SrCuCl4 in I4/mcm, no. 140 was studied in SevenNet-l3i5 (machine-learned potential) (remark: not the ground state), where its unit cell volume (Z = 4) equals 612.6 Å³. Within HSE06+D3(BJ), C10H6As4Te4 in Fmmm is found to have a unit cell volume of 1743 Å³ and a number of atoms in the cell of 96.